Calculated properties

1. Li6PuO6 (space group #166): r²SCAN energy above the convex hull 1 meV atom⁻¹, E_coh per atom 4.63 eV atom⁻¹, volumetric mass density 4.33 g cm⁻³, formation energy per atom including spin-orbit coupling -2.381 eV atom⁻¹